DFT results

- T2-MgAl2C2 (P-3m1): r²SCAN shifted to the HSE06 gap long-wavelength index of refraction 2.63, electronic dielectric constant 6.91, index of refraction at 589 nm 2.76, double refraction at long wavelengths 0.196, birefringence Δn at 589 nm 0.251, optical absorption edge at 1 μm⁻¹ (direct transitions only) 3.84 eV
- Au$_2$CaF$_{12}$ (No. 115): r²SCAN+rVV10 shifted to the HSE06 gap long-wavelength index of refraction 1.72, electronic dielectric constant 2.94, index of refraction at 589 nm 1.76, double refraction at long wavelengths 0.005, birefringence Δn at 589 nm 0.001, Abbe number V$_d$ 21